Simulation summary

Crystal, Space group, Case, Functional, Remark, Result
Pb5 S1 Se2 Te2, #166, "R-3m site ordering, fraction of unlike pairs = 43%", GGA-PBEsol, doubtful, hole effective mass (harmonic mean over directions) 0.110 m₀
Ag3 Pd5, #65, -, AM05, -, atomic volume 15 Å³/atom